{"formula": "Ti3TeO8", "sg": "P1", "case": "hole transport", "xc": "r²SCAN + spin-orbit coupling", "remark": "The holes are so heavy that they may hop rather than move in bands, which the calculation assumes", "maximum PF/τ at room temperature [×10¹⁰ W/(m K² s)]": 8.4, "maximum PF/τ at 600 K [×10¹⁰ W/(m K² s)]": 8.6, "maximum PF/τ at 900 K [×10¹⁰ W/(m K² s)]": 7.1}
{"formula": "CsGaHP3O10", "sg": "C2", "case": "electrons", "xc": "r²SCAN + spin-orbit coupling", "maximum PF/τ at room temperature [×10¹⁰ W/(m K² s)]": 2.9, "maximum PF/τ at 600 K [×10¹⁰ W/(m K² s)]": 8.1, "maximum PF/τ at 900 K [×10¹⁰ W/(m K² s)]": 15}